Calculations on Pb incorporated on the Ta sublattice in tantalum disilicide (P3_212, No. 153) (1 of 9 replaced) with SCAN (remark: doubtful: it includes the strain energy of another functional's geometry) yield a substitution energy of 6.54 eV. Calculations on the (001) surface of CsAgS (P4/nmm) with r²SCAN+rVV10 yield a surface semilocal ionisation energy of 1.59 eV and a surface semilocal electron affinity of 0.18 eV. Calculations on Br2Cl4Rb2Ru (I4/mmm, No. 139) with r²SCAN+rVV10 yield a nearest neighbours (Ru–Cl) of 2.33 Å, a nearest neighbours (Ru–Br) of 2.50 Å and a nearest neighbours (Rb–Br) of 3.53 Å. Calculations on F8KPuSn2 (P-1, No. 2) with r²SCAN+U yield a net magnetic moment of 0.42 μB/atom. With r²SCAN+rVV10, against HSE06's band edges, we obtain for interstitial H in ordered SnSe0.5S0.5 (P2_1/m, No. 11) a defect's donor level, below the conduction-band bottom of 0.28 eV, a defect's acceptor level, above the valence-band top of 0.66 eV, a defect's deepest level, from the nearer band edge of 0.28 eV and a formation energy of interstitial H⁺ at the valence-band top of 1.07 eV. Calculations on I4/mmm Ca2ZnN2(001) on I4mm Pb2ZrTiO6(110) [perovskite (100)] with r²SCAN+rVV10 with HSE06 band edges yield a valence offset (film less substrate) of 0.938 eV. With r²SCAN+rVV10, we obtain for CsGdHgTe3 (Cmcm) an energy above hull of 0.0 meV/atom, a cohesive energy of 3.40 eV/atom, a density of 6.54 g/cm³ and a formation energy with spin-orbit coupling of -1.188 eV/atom. Calculations on Br2Cl3F6Se (C2/m, No. 12) with r²SCAN+rVV10 yield a mean Bader basin volume (Se) of 5.1 Å³, a mean Bader basin volume (Br) of 31.9 Å³, a mean Bader basin volume (Cl) of 30.8 Å³ and a mean Bader basin volume (F) of 15.1 Å³. Calculations on SZr2 (P6_3/mmc, No. 194) (-1.5% strain applied along the [0001] axis) with GFN1-xTB (tight binding) yield a calculated band gap of 0.00 eV. With r²SCAN+rVV10, we obtain for cubic ZrIr3(100) on a cubic YN(100) substrate (remark: this method failed a lab check: work of separation) a work of separation of 2.50 J/m². With r²SCAN, we obtain for Ga5HfRu (P4/mmm, No. 123) a quadrupole coupling size (Ru) of 16.2 MHz and a highest NQR line (Ru) of 4.85 MHz. With r²SCAN, we obtain for La6NiZn5 (Immm, No. 71) a mean Bader basin volume (La) of 25.0 Å³, a mean Bader basin volume (Ni) of 25.5 Å³ and a mean Bader basin volume (Zn) of 26.3 Å³. With GGA-PBEsol, we obtain for CHf3N3Ti (Pmm2, No. 25) a lowest optical phonon at the zone centre (negative if imaginary) of 117.8 cm⁻¹, an electron-phonon coupling constant λ of 0.554 and an electrons' mean free path at 300 K of 6.118 nm. With r²SCAN+rVV10 with HSE06 band edges, we obtain for a rutile RuO2(100)/tetragonal MgAs4(100) stack (remark: this method failed a lab check: a barrier's change between two metals on one substrate) an electron barrier of 1.09 eV and a hole barrier of 0.31 eV. With r²SCAN, we obtain for FeNbRuZn (I-4m2, No. 119) a nearest neighbours (Fe–Zn) of 2.64 Å, a nearest neighbours (Nb–Fe) of 2.64 Å and a nearest neighbours (Nb–Ru) of 2.64 Å. Calculations on Sc2O2S (P63/mmc) with r²SCAN+rVV10 yield a formation energy of -3.39 eV/atom. In experiments on it, the formation enthalpy is -1828 kJ/mol (hexagonal, 298 K). With r²SCAN with spin–orbit coupling, we obtain for electron carriers in NaCl-type neodymium nitride (remark: The undoped crystal's own electrons and holes change the coefficient by 10 μV/K or more up to 10¹⁸ per cm³ at 300 K, up to 10¹⁹ at 600 K and up to 10²⁰ at 900 K, and the second set's often at heavier doping and lower temperature too. Those values hang on the gap, and on giving electrons and holes the same relaxation time. r2SCAN usually makes a gap too narrow. In the DFT code and without spin-orbit coupling, HSE06 gives these bands a gap of 0.58 eV) a Seebeck coefficient at 300 K (doping 1e+18 per cm³) of -159 μV/K, a Seebeck coefficient at 300 K (doping 1e+19 per cm³) of -160 μV/K and a Seebeck coefficient at 300 K (doping 1e+20 per cm³) of -59 μV/K. Calculations on Sr4Al6O12Te (I-43m) with r²SCAN (remark: without LO-TO splitting) yield a highest zone-center phonon frequency of 954 cm-1. Calculations on wurtzite manganese(II) oxide with r²SCAN yield a Curie Weiss temperature of -1150 K. Experimentally, MnO (fcc, Fm-3m) has a Curie-Weiss temperature of -610 K. Calculations on F6MgNiRb2 (P4/mmm, No. 123) with HSE yield a calculated least direct gap of 6.51 eV. With r²SCAN, we obtain for ordered Rb0.5K1.5O3 (R-3c, No. 167) a plasma frequency of 0.43 eV, a rms Fermi velocity of 0.38 ×10⁵ m/s, a resistivity times mean free path of 108 ×10⁻¹⁶ Ω m², a lowest plasma frequency of 0.32 eV, a highest plasma frequency of 0.60 eV and a resistivity times mean free path along best axis of 59.9 ×10⁻¹⁶ Ω m². Calculations on N3ZnZr4 (P6_3/mmc, No. 194) with r²SCAN yield a density of 6.94 g/cm³, an energy above competing phases of 62 meV/atom, a cohesive energy of 6.33 eV/atom and a states at Fermi level of 0.41 per eV per atom. Calculations on ZrTi3Te8 (R-3m) (-0.5% uniaxial strain along [1-100]) with r²SCAN+D3(BJ) (remark: doubtful) yield a density of states within about 0.4 eV of the Fermi level of 0.388 states/eV per atom. Calculations on Se6TaTe2W3 (P3m1, No. 156) with rVV10 yield a density of states within about 0.4 eV of the Fermi level of 0.252 states/eV per atom. Calculations on CaGa2Ni3 (P6/mmm, No. 191) with r²SCAN yield a volume of 14.8 Å³/atom. With HSE, we obtain for BeCd4Se3Te2 (Imm2) (at 1 GPa) a calculated band gap of 1.43 eV. With HSE06 with spin–orbit coupling, we obtain for electron carriers in B32 GaLi a highest power factor over relaxation time (300 K) of 20 ×10¹⁰ W/(m K² s), a highest power factor over relaxation time (600 K) of 59 ×10¹⁰ W/(m K² s) and a highest power factor over relaxation time (900 K) of 89 ×10¹⁰ W/(m K² s). With GGA-PBEsol, we obtain for Cr3MnO8 (Cm, No. 8) a volume of 10.7 Å³/atom. Calculations on hexagonal close-packed thulium with PBEsol, Reuss's bound at 300 K, on the crystal relaxed again in that yield a bulk modulus of 46 GPa. In the lab, it shows a bulk modulus of 44.5 GPa (hcp, 300 K, adiabatic). Calculations on scheelite CaWO4(001) on a rhombohedral BaTiF6(10-10) substrate with r²SCAN+rVV10 yield a work of separation of 0.487 J/m², a shortest distance across of 2.35 Å and an interface dipole of 0.193 eV. Calculations on C30H35N3O4 (P1, No. 1) with r²SCAN+rVV10 yield an energy above hull of 176 meV/atom, a cohesive energy of 4.85 eV/atom and a density of 1.37 g/cm³. With r²SCAN+U, we obtain for Ni2MnGeO6 (R-3) a calculated band gap of 2.44 eV.